Calculated properties

Within DFT (PBEsol), tetragonal Mn1 Zn2 in I41/amd, no. 141 is found to have a current-weighted MFP at room temperature of 8.2 nm and a magnitude of the current spin polarization of 0.0 %.
Within DFT (PBEsol), EuMgPd in Pnma is found to have a current-weighted MFP at room temperature of 13 nm and a current spin polarization (majority spin positive) of -21 %.